Within HSE06+BSE, SrHOI (P63mc) is found to have an index of refraction at 589 nm (excitons included) of 2.023.
Within r2SCAN, NiMoP (P-62m) is found to have a bulk modulus K of 256 GPa.
Electrons in CaBi6V4O20 (P-1) was studied in r²SCAN + spin-orbit coupling (remark: The electrons are so heavy that they may hop rather than move in bands, which the calculation assumes), where its S at carrier concentration 1e+18 cm⁻³ and T = 900 K equals -760 uV/K, its S at carrier concentration 1e+19 cm⁻³ and T = 900 K equals -561 uV/K, its S at carrier concentration 1e+20 cm⁻³ and T = 900 K equals -363 uV/K and its S at carrier concentration 1e+21 cm⁻³ and T = 900 K equals -164 uV/K.
Within PBEsol, BiGaMg2O6 (R3) (-1.5% biaxial strain in the (10-10) plane) is found to have an average volume per atom of 10.8 Å³ per atom.
CoO2F2 (P2/c) was studied in r²SCAN+U+rVV10, where its E_hull equals 8 meV/atom and its mass density equals 3.15 g/cm^3.
Within HSE06, WTi2Mg (P4/mmm) is found to have a lowest optical-branch frequency at the BZ center (negative for an imaginary mode) of 149.6 cm^-1.
AgAcSrTe3 (P21/m) was studied in r²SCAN+rVV10, where its V_zz at the Ag nucleus equals 2.44 ×10²¹ V/m², its asymmetry parameter of the electric field gradient at Ag equals 0.07, its V_zz at the Sr nucleus equals -2.11 ×10²¹ V/m², its asymmetry parameter of the electric field gradient at Sr equals 0.49, its absolute value of eQV_zz/h at the strontium nucleus equals 15.6 MHz and its Sr NQR frequency ν_NQR (highest line) equals 2.54 MHz.
Within r2SCAN, Sr3PtAg (Cmmm) is found to have a reflectivity (450 nm) of 36 %, a reflectivity (550 nm) of 53 %, a reflectivity (633 nm) of 58 % and a reflectivity (650 nm) of 58 %.
Within r2SCAN, Zn2Ba2O2SeTe (P3m1) is found to have an average volume per atom of 24.5 Å³ per atom.
In experiments on ZnTiO3 (R-3), the formation enthalpy is -309.1 kcal/mol (298 K). zinc metatitanate (P-1) was studied in PBEsol, where its heat of formation equals -2.35 eV/atom.
Within r²SCAN + spin-orbit coupling, holes in 1T-TiS2 (P-3m1) (remark: The undoped crystal's own electrons and holes change the coefficient by 10 μV/K or more up to 10¹⁹ per cm³ at 300 K, up to 10²⁰ at 600 K and up to 10²⁰ at 900 K, and the second set's often at heavier doping and lower temperature too. Those values hang on the gap, and on giving electrons and holes the same relaxation time. r2SCAN usually makes a gap too narrow. HSE06 gives these bands a gap of 0.57 eV) is found to have a (S²σ/τ)_max at room temperature of 17 ×10¹⁰ W/(m K² s), a (S²σ/τ)_max at T = 600 K of 43 ×10¹⁰ W/(m K² s) and a (S²σ/τ)_max at T = 900 K of 66 ×10¹⁰ W/(m K² s).
Within HSE06, BiY2Rb3Se6 (C2/m) is found to have a calculated direct band gap of 3.56 eV, a calculated E_g (with SOC) of 2.67 eV and a calculated lowest direct bandgap including spin-orbit interaction of 2.69 eV.